Calculated properties

Crystal & Symmetry & System & Method & Remark & Result \\
\hline
rutile tin dioxide & P4₂/mnm, no. 136 & In_Sn–N_O complex & HSE06 hybrid DFT & - & metastable ε(3+/2+) − E_v 1.83 eV; metastable E_c − ε(3+/2+) 1.02 eV; metastable ε(2+/+) − E_v 1.26 eV; metastable E_c − ε(2+/+) 1.58 eV; metastable ε(+/0) − E_v 1.54 eV; metastable E_c − ε(+/0) 1.30 eV \\
In₃Be₂NaF₈ & P-3m1, no. 164 & - & r2SCAN meta-GGA & - & convex hull distance ΔE_hull 63 meV atom⁻¹; crystal binding energy relative to isolated atoms 4.32 eV per atom; crystallographic density D_x 4.26 g/cm^3 \\
ReP₃ & Pnma, no. 62 & - & r2SCAN meta-GGA & - & C44 169 GPa; C55 165 GPa; C66 101 GPa \\
C₁₁H₁₄N₂O₅ & P2₁, no. 4 & - & HSE06 hybrid DFT & - & calculated minimum direct band gap 4.83 eV; calculated band-gap energy (incl. SOC) 4.75 eV \\
Co2(OH)3Br & C2/m & - & r²SCAN+U & - & net magnetization 0.33 Bohr magnetons per atom \\
GaInLa & P3m1, no. 156 & - & r2SCAN meta-GGA & - & La 5d contribution to N(E_F) in states per eV per La atom 0.90; La 4f contribution to N(E_F) in states per eV per La atom 0.064; In 5s contribution to N(E_F) in states per eV per In atom 0.011; In 5p contribution to N(E_F) in states per eV per In atom 0.23; Ga 4s contribution to N(E_F) in states per eV per Ga atom 0.013; Ga 4p contribution to N(E_F) in states per eV per Ga atom 0.21 \\
barium erbium niobate (Ba₂ErNbO₆) & I4/m, no. 87 & Hᵢ & r²SCAN, against HSE06's band edges & 4f levels left out & defect donor level below the conduction band edge 0.66 eV; acceptor level above the VBM 3.89 eV; ionization energy of the deepest defect level, measured from the nearer band edge 0.66 eV; H⁺ interstitial formation energy at the top of the valence band (chemical potential from H₂ gas) -1.57 eV \\
KHoW2O8 & C2/c & - & r2SCAN meta-GGA & - & conduction-band density-of-states effective mass 6.4 m₀; effective density of states in the conduction band at room temperature 4e+20 cm⁻³; energy separation to the next conduction band 0.14 eV; hole eff. mass 5.4 m₀; hole DOS effective mass 9.4 m₀; 300 K effective density of valence-band states N_V 7.2e+20 cm⁻³ \\